DFT results

We ran N12-SX on BaMgAg₂As₂O₈ (P-3) and found that its calculated smallest valence-to-conduction band gap at the same k-point is 3.995 eV.